DFT results

According to r²SCAN and HSE06, the silver bismuth copper fluoride AgBiCu₂F₈ (I422) has a low-frequency dielectric constant of 10.3.
At the r²SCAN level, Li3AsO4 (Pmn21) shows a low-frequency dielectric constant of 5.5.
According to r²SCAN and r²SCAN+rVV10, the mercury cadmium selenide HgCd₄Se₅ (R3m) has a low-frequency dielectric constant of 12.4.
According to r²SCAN+U and HSE06, LiNbO3-type FeScO3 (R3c) has a low-frequency dielectric constant of 20.3.
At the r²SCAN and r²SCAN+rVV10 level, Bi2S3 (R-3c) shows a low-frequency dielectric constant of 78.7. In the lab, Bi2S3 (Pnma) shows a static permittivity of 100 (single crystal).
According to PBEsol, the barium lead fluoride BaPb₃F₈ (Pm3̄m) has a low-frequency dielectric constant of 33.1.
At the r²SCAN level, the scandium gallium aluminum nitride ScGaAl₂N₄ (Pmm2) ((001) plane strained biaxially by -1%) shows a low-frequency dielectric constant of 9.7.
According to PBEsol+U, the strontium zinc iridium oxide Sr₃ZnIrO₆ (C2/c) has a low-frequency dielectric constant of 17.0.
At the r²SCAN+U and HSE06 level, stillwellite-(Ce) (CeSiBO₅) shows a low-frequency dielectric constant of 10.7.
According to r²SCAN+U and HSE06, SnFeMgLaO₆ (Pc) has a low-frequency dielectric constant of 26.1.
At the r²SCAN level, Zr₃K₂OF₁₂ (R3̄m) shows a low-frequency dielectric constant of 9.8.
At the r²SCAN+U and HSE06 level, the lanthanum cobalt ruthenium oxide La₂CoRuO₆ (P2₁/c) shows a low-frequency dielectric constant of 21.3.